Calculated properties

rhombohedral Ta2Zn3Ga14Ge in No. 166 by r²SCAN -> volume of the unit cell (hexagonal axes, 60 atoms) 994.8 Å³
cubic titania in No. 227 by PET-MAD-S 1.6 (machine-learned potential) -> volume of the unit cell 579.7 Å³, number of atoms in the cell 24
tetragonal lithium calcium germanate in No. 121 by r²SCAN -> volume of the unit cell (16 atoms) 173.0 Å³
orthorhombic Hg4BeSe2Te3 in No. 44 by GGA-PBEsol -> volume of the unit cell (Z = 2) 587.7 Å³